Task: estimate the DFT-r2SCAN result for an In vacancy (VIn) in monoclinic IGZO (space group No. 10) (chemically ordered alloy) (remark: the host may rearrange around v_In(0)).
Answer: (0/2−) transition level above the valence band 0.25 eV

Q: What does DFT-HSE06 give for H in an interstitial position (H(i)) in tilasite (CaMg(AsO4)F)?
A: The (+/−) transition level above the valence band is 4.53 eV and the (+/−) transition level below the conduction band is 1.79 eV.

Task: estimate the r2SCAN with HSE06 band edges result for an Al self-interstitial (Al(i)) in scandium aluminate perovskite (remark: further charges may be stable).
Answer: (3+/2+) triple donor level above the valence band 4.72 eV, (3+/2+) triple donor level below the conduction band 1.85 eV, (2+/+) double donor level above the valence band 5.64 eV and (2+/+) double donor level below the conduction band 0.94 eV

Task: estimate the DD-RSH-CAM result for a Mg-for-Y substitution (MgY) in monoclinic YBS3O12 (space group No. 15) (remark: further charges may be stable).
Answer: (0/−) acceptor level above the valence band 2.94 eV and (0/−) acceptor level below the conduction band 7.65 eV